Computed values

Formula	Space group	System	Functional	Result
GeSi2	P-3m1	+1.5% biaxial strain in the (0001) plane	r2SCAN	lowest optical phonon at the zone centre (negative if imaginary) 76.45 cm⁻¹; mean lattice thermal conductivity at 300 K 72.08 W/(m K); lattice thermal conductivity across the c axis at 300 K 78.89 W/(m K); lattice thermal conductivity along the c axis at 300 K 58.45 W/(m K); mean lattice thermal conductivity at 300 K with a single isotope of each element 83.57 W/(m K)
SrPtSb	P63/mmc	-	r2SCAN+rVV10	mean Bader basin volume (Sr) 19.3 Å³; mean Bader basin volume (Pt) 30.6 Å³; mean Bader basin volume (Sb) 30.0 Å³
YCu<sub>8</sub>Ag<sub>3</sub>	R3m	-	r2SCAN	absorption of a small sphere in water (400 to 700 nm) 21 μm²/μm³; absorption of a small sphere in water (700 to 1350 nm) 3.5 μm²/μm³
anti-Ruddlesden–Popper Ca<sub>4</sub>As<sub>2</sub>O	-	p-type transport	r2SCAN + SOC	Seebeck coefficient at 900 K (doping 1e+18 per cm³) 660 μV/K; Seebeck coefficient at 900 K (doping 1e+19 per cm³) 463 μV/K; Seebeck coefficient at 900 K (doping 1e+20 per cm³) 272 μV/K; Seebeck coefficient at 900 K (doping 1e+21 per cm³) 120 μV/K
C<sub>5</sub>H<sub>5</sub>NO	P4<sub>1</sub>2<sub>1</sub>2	pressurized to 6 GPa	rVV10	hole mass (harmonic mean over directions) 2.365 m_e
Sc<sub>4</sub>RhBi	P2<sub>1</sub>/m	-	r2SCAN	states at Fermi level with spin-orbit coupling 0.67 per eV per atom
CsMn(CN)<sub>3</sub>	Fm-3m	calculated at 300 K	r2SCAN	lattice thermal conductivity 4.5 W/(m K); isotopically pure lattice thermal conductivity 4.5 W/(m K); lattice thermal conductivity in 100 nm grains 4.1 W/(m K); lattice thermal diffusivity 2.5 mm²/s; isochoric heat capacity 1.81 MJ/(m³ K)
MgZnSi<sub>2</sub>P<sub>4</sub>	I-4	-	r2SCAN + SOC	undoped conductivity over relaxation time (a, 900 K) 0.00033 ×10¹⁸ per Ω m s; undoped conductivity over relaxation time (c, 900 K) 0.00026 ×10¹⁸ per Ω m s
Ag<sub>6</sub>CuCl<sub>8</sub>	P-1	-	r2SCAN+U+rVV10	mean Bader charge (Ag) 0.62 e; mean Bader charge (Cu) 0.94 e; mean Bader charge (Cl) -0.58 e
Nb<sub>4</sub>OTe<sub>9</sub>I<sub>4</sub>	C2/c	-	r2SCAN+rVV10	energy above hull 11 meV/atom; cohesive energy 3.90 eV/atom; density 5.78 g/cm³; formation energy with spin-orbit coupling -0.655 eV/atom
BaLaON	Pmc2<sub>1</sub>	-	r2SCAN shifted to the HSE06 gap	theoretical onset above band gap 0.84 eV; onset of direct absorption at 10 per μm 3.28 eV; direct absorption at 589 nm 0.00 per μm; efficiency of an ideal solar cell 0.5 μm thick by direct absorption 8.0 %
NaNp<sub>2</sub>Cl<sub>8</sub>	P-1	-	r2SCAN+rVV10	theoretical least direct gap 0.15 eV; theoretical band gap with spin-orbit coupling 0.12 eV